Computed values

According to GAM, Ca2BiInS5 (Cmc21) has a m_h* (harmonic average over directions) of 0.679 m_0.
According to GLLB-SC, BaZnBiH (P3m1) has a m_h* (harmonic average over directions) of 0.059 m_0.
According to PBEsol, Zn2Sn2GeO8 (C2/m) (remark: doubtful) has a m_h* (harmonic average over directions) of 3.746 m_0.
At the HISS level, IrAlF6 (R-3) (remark: doubtful) shows a m_h* (harmonic average over directions) of 5.644 m_0.
According to r²SCAN, BaPbSnO4 (Cmc21) has a m_h* (harmonic average over directions) of 1.360 m_0.
According to PBEsol, Na3Cu3P2Se2S6 (P1) (remark: doubtful) has a m_h* (harmonic average over directions) of 1.256 m_0.
At the rVV10 level, AuGaSe2 (P1) shows a m_h* (harmonic average over directions) of 0.610 m_0, a G_VRH of 11.13 GPa, a Hill-averaged Young's modulus of 29.15 GPa and a Hill-averaged Poisson ratio of 0.309.
At the PBEsol level, InB4N3P2 (Imm2) shows a m_h* (harmonic average over directions) of 0.433 m_0.
At the SCAN level, chalcopyrite MgGeP2 (+3% (001) biaxial strain) shows a m_h* (harmonic average over directions) of 0.287 m_0, an energy relative to the unstrained structure of 9.592 meV/atom and an average in-plane stress (σ_xx + σ_yy)/2 (tensile > 0) of 2.323 GPa.
At the BEEF-vdW level, CuHg2AlTeS3 (P1) (remark: doubtful: the gap is so narrow that the bands may be inverted) shows a m_h* (harmonic average over directions) of 0.400 m_0.
At the mTASK level, Be2Zn3Te5 (R3m) shows a m_h* (harmonic average over directions) of 0.311 m_0.
At the r²SCAN level, Na2AgCl3 (Immm) (remark: doubtful) shows a m_h* (harmonic average over directions) of 1.476 m_0.